Calculated properties

Within r2SCAN+SOC, In$_2$Sr (space group I4$_1$/amd, #141) is found to have a cell volume (Z = 4) of 387.9 Å³ and a volume per atom of 32.33 Å³.
AuHfTi (space group P-3m1, #164) was studied in GGA-PBEsol, where its volume of the conventional unit cell (6 atoms) equals 105.8 Å³.
Within LDA, ordered W$_{0.5}$Mo$_{0.5}$Ge$_{0.75}$Si$_{1.25}$ (space group P4mm, #99) is found to have a unit-cell volume of 164.1 Å³ and a number of atoms in the cell of 12.
Within HSE, Ni$_2$CuTi$_5$ (space group I4/mmm, #139) is found to have a cell volume of 230.1 Å³, a number of formula units Z of 2 and a volume per atom of 14.38 Å³.
anti-K2NiF4-type Ca$_4$Sb$_2$O was studied in r²SCAN, where its cell volume V (14 atoms) equals 359.9 Å³ and its volume per atom equals 25.70 Å³.
MnOsAl4 (space group P4/mmm) was studied in GGA-PBE, where its unit cell volume (6 atoms) equals 101.5 Å³.
Cs2NaScCl6 double perovskite (space group Fm-3m) was studied in r²SCAN, where its unit cell volume equals 1162 Å³ and its number of atoms in the cell equals 40.
BeP2 (space group P21/c) was studied in r2SCAN+D3(BJ)-ATM, where its unit cell volume (Z = 8) equals 385.2 Å³.
Ta$_2$HfC$_3$ (space group P-3m1, #164) was studied in MACE-MPA-0 (machine-learned potential), where its cell volume equals 69.16 Å³ and its number of formula units Z equals 1.
Within r²SCAN, TaBiO$_4$ (space group C2/c, #15) is found to have a unit cell volume of 333.8 Å³ and a number of formula units Z of 4.
Pb$_2$S$_3$ (space group P2$_1$/c, #14) was studied in GGA-PBEsol, where its unit cell volume (Z = 4) equals 498.1 Å³ and its volume per atom equals 24.91 Å³.
Within r²SCAN, Tutton salt Cs$_2$Mg(SeO$_4$)$_2$·6H$_2$O is found to have a cell volume V of 766.9 Å³ and a number of formula units Z of 2.